First-principles data

HSE06 + SOC run on CuSi2P3 (Imm2), holes finished: (PF/τ)_max (300 K) = 8.3 ×10¹⁰ W/(m K² s), (PF/τ)_max (600 K) = 22 ×10¹⁰ W/(m K² s), (PF/τ)_max (900 K) = 33 ×10¹⁰ W/(m K² s)
r²SCAN+rVV10 run on C9H11NO5 (P21) finished: formation enthalpy = -0.4 eV/atom